First-principles data

Task: estimate the r2SCAN result for Sr₂TiSi₂O₈ (P4bm).
Answer: density 3.81 g/cc

Task: estimate the r2SCAN+rVV10 result for K₃Bi₂InS₆ (C2/m).
Answer: DOS-weighted average of E − E_VBM over occupied In 5s states -5.67 eV, In 5p PDOS per atom integrated over occupied states 1.6, S 3p PDOS per atom integrated over occupied states 4.9 and DOS-weighted average of E − E_VBM over occupied S 3p states -1.80 eV

Task: estimate the r2SCAN with spin–orbit coupling result for AgRh(SO₄)₂ (C2/m).
Answer: intrinsic thermopower along the most conductive direction at 900 K -366 uV/K, Seebeck coeff. (intrinsic, 2nd most conductive direction, 900 K) 859 uV/K and zero-doping Seebeck coefficient at 900 K in the third most conductive principal direction -623 uV/K

Q: What does PBEsol give for LaAu₂Ag₂ (I4/mmm)?
A: The volume per atom is 21.3 A^3/atom.

Task: estimate the r2SCAN+U result for Ba3YFe2O9 (P3m1).
Answer: total magnetic moment per atom 0.27 μB per atom

Task: estimate the r2SCAN+rVV10 with HSE06 band edges result for orthorhombic AlGaN₂(010) [wurtzite (10-10)] covered by hexagonal Ti(10-11) (remark: this method failed a lab check: a barrier's change between two metals on one substrate).
Answer: electron Schottky barrier 2.00 eV and hole Schottky barrier 2.39 eV

Task: estimate the r2SCAN+U result for Rb₅LiNiSi₂O₈ (C2/c).
Answer: C44 12.3 GPa, C55 38.6 GPa, C66 12.1 GPa, C15 18.3 GPa, C25 -9.6 GPa and C35 13.7 GPa

Task: estimate the r2SCAN result for TiP₄O₁₂ (C2/c).
Answer: electron effective mass for density of states calculations 11 m₀, NC (300 K) 9.6e+20 cm⁻³, ΔE to next CB 0.10 eV, hole effective mass 11 m₀, hole density-of-states effective mass 7.8 m₀ and effective density of states at the valence band edge at 300 K 5.5e+20 cm⁻³

Task: estimate the r2SCAN result for CuGaGeS4 (I-4).
Answer: formation energy per atom -0.58 eV/atom

Q: What does r2SCAN give for HfNb₂Pd (P4mm)?
A: The interband ε2 at 0.5 eV is 68, the interband ε2 at 0.75 eV is 79, the interband ε2 at 1 eV is 58, the interband ε2 at 1.25 eV is 40, the interband ε2 at 1.5 eV is 36 and the interband ε2 at 2 eV is 28.

Task: estimate the r2SCAN result for PtSbSe (P2₁3).
Answer: optical dielectric constant (real part, 633 nm) 10 and Im(ε) at 633 nm 11

Task: estimate the r2SCAN result for Mg3CdS4 (P-43m).
Answer: per-axis rms displacement of Mg atoms from equilibrium at 0 K 0.060 Å, per-axis rms displacement of Cd atoms from equilibrium at 0 K 0.045 Å and per-axis rms displacement of S atoms from equilibrium at 0 K 0.054 Å

Task: estimate the r2SCAN result for Ba2Sr3Mg3 (Immm).
Answer: Drude plasma frequency 2.48 eV, rms electron group velocity at EF 3.76 ×10⁵ m/s, bulk resistivity × electron mean free path 33.8 ×10⁻¹⁶ Ω m², lowest Drude plasma frequency 1.67 eV, maximum Drude plasma frequency 3.41 eV and ρλ product along the best axis 20.2 ×10⁻¹⁶ Ω m²

Q: What does r2SCAN with HSE06 band edges give for S incorporated on the F sublattice in Rb₂PdF₆ (Fm-3m) (in the growth that favours it most)?
A: The formation energy at the VBM for charge state +1 is -0.04 eV, the formation energy at the VBM for charge state 0 is 2.18 eV and the formation energy at the VBM for charge state -1 is 6.33 eV.

Q: What does HSE06 give for Cs₂TlAlH₆ (Fm-3m)?
A: The computed E_gap is 1.75 eV.

Task: estimate the r2SCAN result for Sc₅Fe₂Au (I4/mcm).
Answer: average QTAIM atomic volume of Sc 13.2 Å^3, average QTAIM atomic volume of Fe 26.5 Å^3 and average QTAIM atomic volume of Au 39.7 Å^3